Simulation summary

wurtzite GaAs [P63mc] was studied in GFN1-xTB (tight binding), where its cell volume equals 96.28 Å³ and its number of formula units Z equals 2.
MgZn2Te3 [P3m1] was studied in GGA-PBEsol, where its cell volume V equals 356.2 Å³ and its number of formula units Z equals 2.